C4Cl4S3 in #2, 3 GPa
functional: r2SCAN+D3(BJ)
longest distance from Cl to its first shell of neighbours: 2.066 Å
change in volume: -14.43 %